In3GaN4 (#44); GGA-PBEsol; unit cell volume (16 atoms): 221.9 Å³
BeGe4O9 (P63); HSE06; conventional cell volume: 242.2 Å³; number of formula units Z: 2
AlWNb2 (#123); GGA-PBEsol; volume of the conventional unit cell: 66.21 Å³; number of atoms in the cell: 4; volume per atom: 16.55 Å³
Zr3SnO8 (I-42m); r²SCAN; unit-cell volume: 273.5 Å³; number of atoms in the cell: 24; volume per atom: 11.40 Å³
ZrCuCsS3 (#63); RPBE; volume of the unit cell: 618.2 Å³; number of formula units Z: 4
KSnN (P63mc); r²SCAN+rVV10; unit-cell volume: 120.8 Å³; number of formula units Z: 2
LiTaMoO6 (P42nm); r²SCAN+rVV10; cell volume: 198.2 Å³; number of atoms in the cell: 18; volume per atom: 11.01 Å³
Rb3CsBr8 (#8); GGA-PBEsol; cell volume: 984.5 Å³; number of atoms in the cell: 24; volume per atom: 41.02 Å³